Simulation summary

Within DFT (r2SCAN), La2Mg4RhPd (No. 38) is found to have an interband ε2 at 0.5 eV of 59, an interband ε2 at 0.75 eV of 41, an interband ε2 at 1 eV of 30, an interband ε2 at 1.25 eV of 24, an interband ε2 at 1.5 eV of 22 and an interband ε2 at 2 eV of 20.

SrNiGeSi2 (No. 107) was studied in DFT (r2SCAN), where its interband ε2 at 0.5 eV equals 72, its interband ε2 at 0.75 eV equals 37, its interband ε2 at 1 eV equals 38, its interband ε2 at 1.25 eV equals 21, its interband ε2 at 1.5 eV equals 15 and its interband ε2 at 2 eV equals 17.

Sr2Pd6As (C2/m) was studied in DFT (r2SCAN), where its interband ε2 at 0.5 eV equals 67, its interband ε2 at 0.75 eV equals 33, its interband ε2 at 1 eV equals 27, its interband ε2 at 1.25 eV equals 22, its interband ε2 at 1.5 eV equals 19 and its interband ε2 at 2 eV equals 13.

Within DFT (r2SCAN), LaYNi (No. 11) is found to have an interband ε2 at 3 eV of 12 and an interband ε2 at 5 eV of 5.6.

BaC8 (Fddd) was studied in DFT (r2SCAN), where its interband ε2 at 0.5 eV equals 36, its interband ε2 at 0.75 eV equals 17, its interband ε2 at 1 eV equals 9.7, its interband ε2 at 1.25 eV equals 7.3, its interband ε2 at 1.5 eV equals 5.2 and its interband ε2 at 2 eV equals 2.5.

Within DFT (r2SCAN), Y3Ni4P4 (No. 71) is found to have an interband ε2 at 0.5 eV of 50, an interband ε2 at 0.75 eV of 30, an interband ε2 at 1 eV of 27, an interband ε2 at 1.25 eV of 21, an interband ε2 at 1.5 eV of 16 and an interband ε2 at 2 eV of 13.

Within DFT (r2SCAN), Sc6MgAg5 (No. 71) is found to have an interband ε2 at 0.5 eV of 73, an interband ε2 at 0.75 eV of 24, an interband ε2 at 1 eV of 14, an interband ε2 at 1.25 eV of 12, an interband ε2 at 1.5 eV of 10 and an interband ε2 at 2 eV of 8.8.

Within DFT (r2SCAN), HfCu2Zn10 (No. 69) is found to have an interband ε2 at 0.5 eV of 78, an interband ε2 at 0.75 eV of 61, an interband ε2 at 1 eV of 47, an interband ε2 at 1.25 eV of 33, an interband ε2 at 1.5 eV of 24 and an interband ε2 at 2 eV of 18.

Within DFT (r2SCAN), YAl4 (Imma) is found to have an interband ε2 at 0.5 eV of 83, an interband ε2 at 0.75 eV of 61, an interband ε2 at 1 eV of 51, an interband ε2 at 1.25 eV of 45, an interband ε2 at 1.5 eV of 43 and an interband ε2 at 2 eV of 37.

Within DFT (r2SCAN), Mg2Pd8As (No. 123) is found to have an interband ε2 at 3 eV of 11 and an interband ε2 at 5 eV of 4.9.

Within DFT (r2SCAN), Li2La2Rh4B (No. 139) is found to have an interband ε2 at 3 eV of 15 and an interband ε2 at 5 eV of 8.5.

Within DFT (r2SCAN), Ti3AuC (No. 221) is found to have an interband ε2 at 0.5 eV of 12, an interband ε2 at 0.75 eV of 12, an interband ε2 at 1 eV of 24, an interband ε2 at 1.25 eV of 24, an interband ε2 at 1.5 eV of 18 and an interband ε2 at 2 eV of 31.